Computed values

Task: estimate the G₀W₀@HSE06 result for grattarolaite (Fe$_{3}$O$_{3}$(PO$_{4}$)) in R3m.
Answer: smallest same-spin direct gap from G0W0 on top of HSE06 4.92 eV, splitting between majority- and minority-spin conduction band edges in HSE06-based G0W0 0.00 eV, QP energy gap E$_{g}$ from HSE06-based G0W0 4.92 eV and exchange splitting of the valence band maximum from G0W0 on top of HSE06 0.00 eV